## Ni2O(SO4)2·9H2O in P1
HSE06+D3 results
formation enthalpy: -1.1 eV/atom